First-principles data

## tetragonal ZnRh<sub>2</sub>Ta (No. 139)
PET-MAD-S 1.6 (machine-learned potential) results
conventional cell volume (8 atoms): 117.5 Å³

## MgPd6BSb (F-43m)
DFT (r2SCAN) results
conventional cell volume (Z = 4): 540.7 Å³

## HfNb5B4 (P4/m)
DFT (r2SCAN) results
conventional cell volume (10 atoms): 129.4 Å³

## monoclinic Si<sub>3</sub>GeCl<sub>8</sub> (No. 6)
rVV10 results
conventional cell volume: 330.5 Å³
number of formula units Z: 1

## monoclinic Al<sub>2</sub>InScCu<sub>4</sub>S<sub>4</sub>Se<sub>4</sub> (No. 5)
DFT (PBEsol) results
conventional cell volume (Z = 2): 666.4 Å³

## trigonal MoReSSe<sub>3</sub> (No. 156)
HSE06+D3(BJ) results
conventional cell volume (Z = 1): 107.3 Å³

## MnIr3 (Pm-3m)
DFT (PBEsol) results
conventional cell volume: 53.85 Å³
number of formula units Z: 1

## trigonal VSc<sub>3</sub>C<sub>2</sub>P<sub>2</sub> (No. 164)
DFT (PBEsol) results
conventional cell volume (Z = 2): 221.6 Å³
volume per atom: 13.85 Å³

## rhombohedral ordered In<sub>0.2</sub>Ga<sub>0.2</sub>Al<sub>0.6</sub>P (No. 160)
r2SCAN+rVV10 results
conventional cell volume (hexagonal axes): 640.0 Å³
number of atoms in the cell: 30

## triclinic CsSb<sub>2</sub>Se<sub>4</sub> (No. 2)
r2SCAN+rVV10 results
conventional cell volume (14 atoms): 434.8 Å³

## triclinic C<sub>18</sub>H<sub>16</sub>Cl<sub>2</sub>N<sub>4</sub>O<sub>2</sub>Te<sub>2</sub> (No. 2)
rVV10 results
conventional cell volume: 516.5 Å³
number of atoms in the cell: 44
volume per atom: 11.74 Å³

## monoclinic Pd<sub>2</sub>CrO<sub>6</sub> (No. 12)
rVV10 results
conventional cell volume: 209.2 Å³
number of atoms in the cell: 18

## TiVSb (I4/mmm)
DFT (r2SCAN) results
conventional cell volume (Z = 4): 214.8 Å³
volume per atom: 17.90 Å³

## monoclinic TaTi<sub>4</sub>SiGe<sub>6</sub> (No. 3)
DFT (PBEsol) results
conventional cell volume (12 atoms): 187.0 Å³
volume per atom: 15.58 Å³

## monoclinic NiIr<sub>2</sub>TiSi<sub>4</sub> (No. 6)
DFT (PBE) results
conventional cell volume (Z = 1): 113.8 Å³

## trigonal MgRbAsBr<sub>6</sub> (No. 149)
hybrid DFT (HSE06) results
conventional cell volume (9 atoms): 321.9 Å³

## rock-salt gallium nitride (No. 225)
CHGNet 0.3.0 (machine-learned potential) results
conventional cell volume (8 atoms): 78.25 Å³
volume per atom: 9.781 Å³

## YMgPd2 (Fm-3m)
DFT (r2SCAN) results
conventional cell volume: 303.0 Å³
number of atoms in the cell: 16

## monoclinic Ga<sub>3</sub>InP<sub>2</sub>As<sub>2</sub> (No. 6)
DFT (r2SCAN) results
conventional cell volume: 182.2 Å³
number of formula units Z: 1
volume per atom: 22.78 Å³

## tetragonal AgNi<sub>3</sub>Co<sub>2</sub> (No. 123)
SevenNet-0 (machine-learned potential) results
conventional cell volume: 73.02 Å³
number of atoms in the cell: 6

## orthorhombic Pt<sub>2</sub>La<sub>4</sub>Si<sub>5</sub>Ge (No. 42)
DFT (PBEsol) results
conventional cell volume: 1032 Å³
number of formula units Z: 4
volume per atom: 21.50 Å³

## tetragonal SnZrPb<sub>2</sub>O<sub>6</sub> (No. 123)
MACE-MPA-0 (machine-learned potential) results
conventional cell volume: 144.4 Å³
number of formula units Z: 1

## trigonal Sn<sub>2</sub>Bi<sub>2</sub>Te<sub>2</sub>Se<sub>3</sub> (No. 164)
HSE06+D3 results
conventional cell volume: 257.8 Å³
number of atoms in the cell: 9

## trigonal PtZrHfS<sub>6</sub> (No. 156)
rVV10 results
conventional cell volume: 195.2 Å³
number of atoms in the cell: 9

## cubic Mg<sub>3</sub>CaSe<sub>4</sub> (No. 221)
SevenNet-0 (machine-learned potential) results
conventional cell volume (Z = 1): 179.8 Å³

## tetragonal HfBaO<sub>2</sub>S (No. 123)
RPBE results
conventional cell volume: 94.16 Å³
number of atoms in the cell: 5

## orthorhombic WMoSr<sub>4</sub>O<sub>8</sub> (No. 65)
AM05 results
remark: doubtful
conventional cell volume: 392.2 Å³
number of formula units Z: 2
volume per atom: 14.01 Å³

## orthorhombic HfPbLi<sub>2</sub>Se<sub>4</sub> (No. 25)
PET-OMat-S (machine-learned potential) results
conventional cell volume: 195.2 Å³
number of formula units Z: 1

## tetragonal InAuTe<sub>2</sub> (No. 115)
PET-OMAD-S (machine-learned potential) results
conventional cell volume: 131.6 Å³
number of formula units Z: 1
volume per atom: 32.91 Å³

## Zr2Co2Li (Immm)
DFT-LDA results
conventional cell volume (10 atoms): 146.1 Å³

## orthorhombic MoTiN (No. 22)
DFT (PBE) results
conventional cell volume: 289.3 Å³
number of atoms in the cell: 24
volume per atom: 12.06 Å³

## MoCoGe (Pnma)
SevenNet-l3i5 (machine-learned potential) results
conventional cell volume (12 atoms): 162.0 Å³
volume per atom: 13.50 Å³